DFT results

compound  space group  theory  result
zirconium germanide Zr2Ge  I4/mcm  r2SCAN, harmonic, at constant volume  harmonic heat capacity at 298 K by r2SCAN 70.5 J/(mol K)
CaLaAu3  Cmcm  r2SCAN meta-GGA  distance to the convex hull 19 meV atom⁻¹; cohesive energy per atom 4.11 eV/atom; DOS at EF 0.66 per eV per atom; γ_bare 7.75 mJ/(mol K²); density ρ 10.32 g/cm3; ΔHf (incl. SOC) -0.862 eV/atom
hafnium vanadium sulfide Hf2VS6  R-3  PBEsol+DMFT  Sommerfeld parameter γ 46.386 mJ/(mol K²)
Sr4As2O  I4/mmm  r2SCAN+rVV10  CV at 50 K 75.6 J/(mol K); CV at 100 K 126.7 J/(mol K); CV at 200 K 156.8 J/(mol K); CV at 298 K 165.2 J/(mol K); CV at 600 K 172.2 J/(mol K); CV at 1000 K 173.6 J/(mol K)